Simulation summary

Q: What does r2SCAN give for the 237Np Mössbauer spectrum of Y2BiNpO8 [Cmmm]?
A: The δ(Np) relative to NpAl2 is -59 mm/s.

Q: What does r2SCAN give for the Mössbauer hyperfine parameters of 237Np in NpAlNaO5 [C2/c]?
A: The δ(Np) relative to NpAl2 is -64 mm/s.